First-principles data

Hf<sub>2</sub>TiS<sub>4</sub> (space group C2/m, No. 12) was studied in DFT (r2SCAN), where its net magnetization equals 0.00 Bohr magnetons per atom.
SrMnP<sub>2</sub>O<sub>7</sub> (strontium manganese pyrophosphate) (space group P2<sub>1</sub>/c, No. 14) was studied in r2SCAN+U, where its net magnetization equals 0.00 Bohr magnetons per atom.